r2SCAN predicts that the (11-20) surface plane of Nb9PdAs7 (space group P-6, no. 174) (As (out of 3 As) termination above 2 Nb and Nb2As3) has a work function of 4.09 eV. r2SCAN predicts that the (110) surface of FeAl3Si2 (space group Pbcn) (ending in Al over Si) has a work function of 4.43 eV. r2SCAN+rVV10 gives the (10-14) surface plane of LuNb6Cl18 (space group R-3, no. 148) (Cl termination above Cl, Cl, Cl, Nb and Cl) a work function of 5.70 eV. r2SCAN predicts that the (110) surface plane of A15 Cr3Ir (Cr termination above Cr and Ir) has a work function of 4.09 eV.